Simulation summary

## intermetallic HfNiBi (F-43m)
r²SCAN+rVV10 results
magnetic moment per formula unit: 0.00 μB

## intermetallic Ni3Pd4 (R-3m)
r²SCAN results
magnetic moment per formula unit: 0.00 μB

## PaHSeCl (R3m)
r²SCAN+rVV10 results
magnetic moment per formula unit: 1.0 μB

## ScSeBr (Pmmn)
r²SCAN+rVV10 results
magnetic moment per formula unit: 0.00 μB

## Mo5CoPd3Pt (Pmm2)
HSE06 results
remark: another spin order may be lower
magnetic moment per formula unit: 1.40 μB

## iron nickel boride FeNi3B2 (Fmm2)
r²SCAN+rVV10 results
magnetic moment per formula unit: 2.85 μB

## rubidium tin fluoride RbSnF3 (Pnma)
r²SCAN results
magnetic moment per formula unit: 0.00 μB

## NaBF4 (I41/amd)
r²SCAN+rVV10 results
magnetic moment per formula unit: 0.00 μB

## barium strontium bromide BaSr2Br6 (P-31m)
r²SCAN+rVV10 results
magnetic moment per formula unit: 0.00 μB

## intermetallic CuMoFe2Pt4 (P4/mmm)
vdW-DF-cx results
remark: another spin order may be lower
magnetic moment per formula unit: 6.65 μB

## lanthanum nitride LaN (F-43m)
r²SCAN results
magnetic moment per formula unit: 0.00 μB

## manganese cobalt antimonide MnCoSb (P4/nmm)
r²SCAN results
magnetic moment per formula unit: 5.08 μB

## Fe3NiPt6 (P21/m)
r²SCAN results
magnetic moment per formula unit: 13.3 μB

## Zr4PdAl (I422)
r²SCAN+rVV10 results
magnetic moment per formula unit: 0.00 μB

## rubidium strontium aluminum fluoride RbSrAlF6 (I-4)
HSE06 results
magnetic moment per formula unit: 0.00 μB

## Mn2CoSb (F-43m)
PBE results
magnetic moment per formula unit: 4.0 μB

## praseodymium osmium silicide Pr3OsSi (Fmmm)
r²SCAN results
remark: 4f moments left out; the magnetic order is undecided
magnetic moment per formula unit: 0.58 μB

## lanthanum iron aluminum oxide La2FeAlO6 (Fm-3m)
vdW-DF2 results
remark: another spin order may be lower
magnetic moment per formula unit: 5.0 μB

## barium palladium phosphide BaPdP2 (Cmcm)
r²SCAN+rVV10 results
magnetic moment per formula unit: 0.00 μB

## Li2VSe2 (Fmm2)
PBE results
remark: another spin order may be lower
magnetic moment per formula unit: 3.00 μB

## intermetallic NpAl3 (Pm-3m)
r²SCAN results
magnetic moment per formula unit: 0.00 μB

## iridium gallium germanide IrGaGe3 (P3_121)
r²SCAN results
magnetic moment per formula unit: 0.00 μB

## Ba3Ga3SiH (Imm2)
r²SCAN+rVV10 results
magnetic moment per formula unit: 0.15 μB

## intermetallic CrWMo2Pt8 (I4/mmm)
r²SCAN-L results
remark: another spin order may be lower
magnetic moment per formula unit: 1.14 μB